- Mg14MnVO16 in Pmmm: r2SCAN+U conduction-band effective mass 0.37 mₑ
- C17H14AgClN2O5 in P21/m: r2SCAN+rVV10 conduction-band effective mass 1.00 mₑ